DFT results

When W52Ni37Al11 amorphous alloy is calculated with r2SCAN meta-GGA (remark: a learned potential made the glass; some cells are partly ordered; this method failed its lab check), the κ_total(600 K) is 10.4 W/mK.
When Ta68B32 amorphous alloy is calculated with r2SCAN meta-GGA (remark: a learned potential made the glass; this method failed its lab check), the κ_total(600 K) is 8.65 W/mK.
We ran r2SCAN meta-GGA on amorphous Ni50B34W10Ta6 (remark: a learned potential made the glass; this method failed its lab check) and found that its κ_total(600 K) is 8.91 W/mK.
We ran r2SCAN meta-GGA on W76P24 amorphous alloy (remark: a learned potential made the glass; this method failed its lab check) and found that its κ_total(100 K) is 1.81 W/mK, its κ_total(150 K) is 2.56 W/mK, its κ_total(200 K) is 3.28 W/mK, its κ_total(250 K) is 3.99 W/mK, its κ_total(400 K) is 6.17 W/mK and its κ_total(500 K) is 7.67 W/mK.
We ran r2SCAN meta-GGA on Zr75Ni25 amorphous alloy (remark: a learned potential made the glass; this method failed its lab check) and found that its κ_total(600 K) is 10.2 W/mK.
When Ti30Cu20Ni20Nb15Zr15 amorphous alloy is calculated with r2SCAN meta-GGA (remark: a learned potential made the glass; this method failed its lab check), the κ_total(100 K) is 2.00 W/mK, the κ_total(150 K) is 2.81 W/mK, the κ_total(200 K) is 3.56 W/mK, the κ_total(250 K) is 4.30 W/mK, the κ_total(400 K) is 6.50 W/mK and the κ_total(500 K) is 7.99 W/mK.
We ran r2SCAN meta-GGA on Cu74Y26 amorphous alloy (remark: a learned potential made the glass; this method failed its lab check) and found that its κ_total(600 K) is 12.9 W/mK.